{"compound": "monoclinic La4Bi2PSe", "space_group": "P2/m", "method": "r²SCAN+rVV10", "absorptive part of the interband relative permittivity at 3 eV": 9.9, "absorptive part of the interband relative permittivity at 5 eV": 8.5}
{"compound": "trigonal Ti4Sn2N3", "space_group": "P-3m1", "method": "r²SCAN", "ρ [g cm⁻³]": 6.23, "signed distance to the hull of all other phases (positive above) [meV per atom]": 95, "cohesion energy [eV/atom]": 5.70, "total density of states (TDOS) at E_F [per eV per atom]": 0.61}
{"compound": "orthorhombic BaAuSF", "space_group": "Cmme", "system": "K on the Ba site (K_Ba), at the allowed chemical potentials that minimize its formation energy", "method": "r²SCAN with HSE06 band edges", "formation energy at the VBM for charge state 0 [eV]": 0.48, "formation energy at the VBM for charge state -1 [eV]": 0.53}
{"compound": "monoclinic YCrO4F", "space_group": "C2/m", "method": "r²SCAN", "static ε_r": 8.4}
{"compound": "trigonal Cd2TeSe", "space_group": "P3m1", "system": "p-type conduction", "method": "HSE06 with spin–orbit coupling", "Seebeck coefficient at 600 K and a carrier concentration of 1e+18 cm⁻³ [uV/K]": 505, "Seebeck coefficient at 600 K and a carrier concentration of 1e+19 cm⁻³ [uV/K]": 311, "Seebeck coefficient at 600 K and a carrier concentration of 1e+20 cm⁻³ [uV/K]": 144, "Seebeck coefficient at 600 K and a carrier concentration of 1e+21 cm⁻³ [uV/K]": 50}
{"compound": "monoclinic LGBO (Li6Gd(BO3)3)", "space_group": "P2_1/c", "system": "temp. 300 K", "method": "r²SCAN", "phonon frequency below which 50% of the heat is carried for a grain size of 100 nm [cm⁻¹]": 56, "phonon frequency below which 90% of the heat is carried for a grain size of 100 nm [cm⁻¹]": 151}
{"compound": "tetragonal Ta4Mn5Al", "space_group": "P4/mmm", "method": "r²SCAN", "real part of the dielectric constant at a wavelength of 633 nm": 8.9, "imaginary part of the dielectric constant at a wavelength of 633 nm": 30}
{"compound": "BaRh2B2N", "space_group": "I4/mmm", "method": "r²SCAN", "reflectance dip wavelength [nm]": 650, "R at the reflectance dip [%]": 40}
{"compound": "MnAl3", "space_group": "P-3m1", "method": "r²SCAN", "average vacancy-set energy [eV]": 1.15}
{"compound": "monoclinic NaInTeSe", "space_group": "Cc", "method": "r²SCAN+rVV10 shifted to the HSE06 gap", "refractive index (589 nm, 5° from c)": 2.64, "n (λ = 589 nm, E nearly ⊥ bc)": 2.75, "refractive index along the b axis at 589 nm": 2.83}
{"compound": "P6222 NbSi2(0001) on P-3m1 CaO2H2(0001)", "method": "r²SCAN+rVV10", "remark": "this method failed a lab check: work of separation", "W_sep [J/m²]": 0.511}
{"compound": "tetragonal ZrTiZn", "space_group": "I4mm", "system": "lattice fixed to that of ZrTiAg", "method": "PET-OMat-S (machine-learned potential)", "remark": "without LO-TO splitting", "highest phonon wavenumber at q = 0 (without LO–TO splitting) [cm⁻¹]": 207}